Within SOGGA, Hf6W3Pd2Au [Cmmm] is found to have a unit-cell volume of 426.8 Å³ and a number of formula units Z of 2. Within DFT (r2SCAN), Zr2CrAg [P4/n] is found to have a unit-cell volume of 1566 Å³ and a number of atoms in the cell of 80. Within DFT (r2SCAN), Rh8In [I4/mmm] is found to have a unit-cell volume of 259.8 Å³, a number of atoms in the cell of 18 and a volume per atom of 14.43 Å³. MoSeTe [R3m] was studied in SevenNet-0+D3(BJ) (machine-learned potential), where its unit-cell volume (hexagonal axes, Z = 3) equals 201.4 Å³ and its volume per atom equals 22.38 Å³. Within DFT (r2SCAN), zinc tin diphosphide [R3m] is found to have a unit-cell volume (hexagonal axes) of 271.7 Å³ and a number of atoms in the cell of 12. SnGe3S2Se2 [R3m] was studied in HSE12s (remark: doubtful: it relaxed to a cell whose proportions differ from the given one's by over 8%), where its unit-cell volume (hexagonal axes) equals 562.5 Å³ and its number of formula units Z equals 3. Within DFT (r2SCAN), Ni3SnBi2 [P63/mmc] is found to have a unit-cell volume of 245.3 Å³ and a number of atoms in the cell of 12. Within DFT-PBE, Sc3LaO6 [R3] is found to have a unit-cell volume (hexagonal axes) of 389.9 Å³ and a number of atoms in the cell of 30. Within DFT-PBEsol, BiSc2InN4 [P4/mmm] is found to have a unit-cell volume of 103.8 Å³, a number of formula units Z of 1 and a volume per atom of 12.97 Å³. Within DFT-PBE, NaLiSr2H6 [Fm-3m] is found to have a unit-cell volume of 495.1 Å³ and a number of atoms in the cell of 40. RbNaCdTe2 [I-4m2] was studied in DFT (r2SCAN), where its unit-cell volume (10 atoms) equals 351.9 Å³. Within optB88-vdW, MgHgO2 [R-3m] is found to have a unit-cell volume (hexagonal axes) of 166.4 Å³, a number of formula units Z of 3 and a volume per atom of 13.87 Å³. Within DFT-PBE, LaNbSe4 [I41/a] is found to have a unit-cell volume of 694.2 Å³ and a number of atoms in the cell of 24. MgTa3C4 [Pm-3m] was studied in DFT-PBEsol, where its unit-cell volume equals 87.12 Å³, its number of formula units Z equals 1 and its volume per atom equals 10.89 Å³. HfTiCr4 [Pmma] was studied in r²SCAN+rVV10, where its unit-cell volume equals 166.0 Å³, its number of formula units Z equals 2 and its volume per atom equals 13.83 Å³. Fe2Ir [C2/m] was studied in PET-OMat-S (machine-learned potential), where its unit-cell volume equals 152.4 Å³ and its number of formula units Z equals 4.